{"formula": "Co3Li5O8", "sg": "C2/m, monoclinic", "xc": "r2SCAN+U", "maximum local magnetic moment [μB]": 0.85, "volume magnetization μ0M [T]": 0.00, "magnetic energy difference ΔE = E_other − EFM (lowest-energy other order) [meV per magnetic atom]": -2}
{"formula": "TiVO4", "sg": "I-4m2", "xc": "DFT-r2SCAN", "maximum local magnetic moment [μB]": 0.82, "volume magnetization μ0M [T]": 0.17, "absolute value of the spin polarization at EF [%]": 100, "magnetic energy difference ΔE = E_other − EFM (lowest-energy other order) [meV per magnetic atom]": 5}